DFT results

Task: estimate the r2SCAN result for Co hopping between interstitial positions in monoclinic hafnium(IV) oxide (q=+2, unpaired electrons: 1) (remark: If the spin changes on the way, to 3 unpaired electrons, the barrier in r2SCAN could be as low as 3.10 eV; If the spin changes on the way, to 3 unpaired electrons, the barrier in HSE06 could be as low as 2.89 eV; this method missed its lab check).
Answer: [1 0 1] migration barrier 3.37 eV